Calculated properties

crystal; space group; method; RPA formation energy of the compound per Tl atom [eV]
Tl7Bi; I4/mmm; derived from the RPA on formation and cohesion (on r²SCAN's orbitals); 0.00